Simulation summary

formula	symmetry	theory	result
NaAgSe	P63/mmc	BEEF-vdW	unit cell volume 141.5 Å³; number of formula units Z 2; volume per atom 23.59 Å³
CaCuF5	C2/c	r²SCAN	unit cell volume 385.3 Å³; number of atoms in the cell 28; volume per atom 13.76 Å³
tetragonal CsZr₂P₂	#139	PET-OMat-S (machine-learned potential)	unit-cell volume 312.4 Å³; number of atoms in the cell 10
orthorhombic ScTiFe₂Re₂	#44	MACE-MPA-0 (machine-learned potential)	cell volume 184.8 Å³; number of atoms in the cell 12
rhombohedral V₆Zn₇	#166	r²SCAN	unit cell volume (hexagonal axes) 535.9 Å³; number of formula units Z 3
tetragonal Ti₅CrFe₄	#123	r²SCAN	unit cell volume (10 atoms) 130.3 Å³; volume per atom 13.03 Å³
orthorhombic Sr₂CuS₃	#71	vdW-DF-C09	conventional cell volume 276.6 Å³; number of atoms in the cell 12
tetragonal SrMgAu₅	#119	r2SCAN+D4	unit cell volume 279.3 Å³; number of formula units Z 2